DFT results

[HSE06] alpha-Al2O3 [R-3c, #167], Al-site Ga (remark: some electrons of Ga_Al(-2) may be the host's own): metastable (−1/−2) level relative to the valence band maximum = 7.19 eV, metastable (−1/−2) level's depth below the conduction band minimum = 0.91 eV
[r2SCAN] wurtzite AlN, Al-site Li complexed with Al-site Ca: metastable (0/−1) level relative to the valence band maximum = 0.75 eV, metastable (−1/−2) level relative to the valence band maximum = 1.15 eV
[r2SCAN] zinc-blende GaAs, As monovacancy complexed with Ga-site Si (remark: Si_Ga–v_As can rearrange into a lower defect): metastable (+2/+1) level relative to the valence band maximum = 0.42 eV, metastable (+1/0) level relative to the valence band maximum = 0.20 eV